Simulation summary

- Sn2PtPdHf2 (Pm): DFT (r2SCAN) elastic stiffness C44 63.6 GPa, elastic stiffness C55 63.6 GPa, elastic stiffness C66 71.1 GPa, elastic stiffness C15 -10.5 GPa, elastic stiffness C25 10.4 GPa, elastic stiffness C35 0.0 GPa
- C13H14Cl2CoN2 (Imm2): r2SCAN+rVV10 and HSE06 elastic stiffness C11 22.9 GPa, elastic stiffness C12 6.3 GPa, elastic stiffness C13 6.6 GPa, elastic stiffness C22 42.6 GPa, elastic stiffness C23 18.1 GPa, elastic stiffness C33 26.3 GPa
- Zn3Pt4Sc (I4/mmm): DFT (r2SCAN) elastic stiffness C11 254 GPa, elastic stiffness C12 155 GPa, elastic stiffness C13 150 GPa, elastic stiffness C33 249 GPa, elastic stiffness C44 85.3 GPa, elastic stiffness C66 116 GPa
- BiAg3Te3 (R-3): r2SCAN+rVV10 elastic stiffness C15 3.6 GPa